Calculated properties

1. NpNiNa<sub>2</sub>O<sub>6</sub> (I4/mmm): r2SCAN+U cell volume per atom 12.2 Å^3/atom
2. La<sub>4</sub>Si<sub>2</sub>O<sub>7</sub>Se<sub>3</sub> (I4<sub>1</sub>/amd): r2SCAN with HSE06 band edges (remark: only lower bounds) p-type limit of E<sub>F</sub> − E<sub>V</sub> 0.30 eV, n-type pinning energy below the conduction band minimum 0.76 eV
3. rock-salt scandium nitride, -0.5% biaxial strain in the (001) plane: PBEsol D(E) averaged from about 0.2 eV below to about 0.2 eV above E<sub>F</sub> 0.032 states/eV per atom, ΔE vs. the undeformed cell 0.943 meV atom⁻¹, average in-plane normal stress (+ tensile, − compressive) -2.476 GPa
4. selenium trioxide (R-3c): PET-MAD-S 1.6 (machine-learned potential) average κ<sub>L</sub> at 300 K 44.07 W/mK, κ<sub>ph</sub>(300 K) perpendicular to the c axis 37.07 W/mK, lattice contribution to the c-axis thermal conductivity at 300 K 58.06 W/mK, isotropic average of the lattice thermal conductivity tensor at 300 K in the absence of isotopic disorder 45.39 W/mK
5. SrCa3O4 (P-43m): HSE06 computed energy band gap 4.33 eV
6. BiLiTe<sub>2</sub> (Fdd2): r2SCAN+rVV10 bulk modulus K 30 GPa
7. Re2NS2Cl11 (C2/c): r2SCAN+rVV10 hole effective mass at 13° from the c* axis 21 mₑ
8. cubic MgO(100)/cubic InAs(110) heterojunction, lattice match 2: r2SCAN+rVV10 with HSE06 band edges barrier height for holes going from MgO to InAs -1.39 eV, barrier height for electrons going from InAs to MgO 5.02 eV
9. Im-3m Fe(110) on I-42d CuAlTe2(110): r2SCAN+rVV10 shortest interatomic distance across the interface 2.39 angstrom, interface dipole (ID) 0.689 eV
10. RhNbS<sub>4</sub> (Pmn2<sub>1</sub>): r2SCAN + SOC valence-band spin splitting 7 meV, CB spin splitting 0.00 meV
11. CaAg<sub>2</sub>TlF<sub>8</sub> (P2/m): r2SCAN local magnetic moment on Ag 0.33 Bohr magnetons
12. MgLaRbSe<sub>3</sub> (Cmcm): r2SCAN+rVV10 shifted to the HSE06 gap static refractive index n(0) 2.18, ε<sub>∞</sub> 4.75, RI at 589 nm 2.30, zero-frequency electronic birefringence Δn(0) 0.115, optical anisotropy Δn (589 nm) 0.142, Abbe's number 13